Task: estimate the DFT-PBEsol result for TiCoNiAl (space group No. 99).
Answer: cell volume V (4 atoms) 49.08 Å³

Task: estimate the DFT-r2SCAN result for Cu2InScO4 (space group No. 10).
Answer: unit cell volume (8 atoms) 106.7 Å³ and volume per atom 13.33 Å³

Task: estimate the DFT (LDA) result for TiNiSi (space group F-43m).
Answer: unit cell volume (Z = 4) 163.6 Å³

Q: What does DFT-PBEsol give for Pb3Ge7 (space group No. 160)?
A: The unit cell volume (hexagonal axes) is 813.4 Å³ and the number of formula units Z is 3.

Q: What does DFT-r2SCAN give for Ca2Au4Al3Sn (space group No. 115)?
A: The unit cell volume is 209.8 Å³ and the number of atoms in the cell is 10.

Q: What does vdW-DF3-opt2 give for SnGe2SiO8 (space group No. 10)?
A: The unit cell volume is 117.9 Å³, the number of formula units Z is 1 and the volume per atom is 9.825 Å³.

Q: What does DFT-PBEsol give for GdAu2Si2 (space group No. 139)?
A: The unit cell volume is 181.5 Å³ and the number of atoms in the cell is 10.

Q: What does revPBE+D3(BJ) give for CaZn5O6 (space group No. 156)?
A: The unit cell volume is 155.6 Å³ and the number of atoms in the cell is 12.